Calculated properties

DFT (r2SCAN) gives Na3Tb2DyS6 (space group C2/m) a volume per atom of 22.7 A^3/atom.